DFT results

compound & space group & theory & density [g/cm³] & energy above competing phases [meV/atom] & cohesive energy [eV/atom] \\
\hline
CdNi$_3$O$_6$ & R3 & GGA-PBE & 6.27 & 68 & 4.13 \\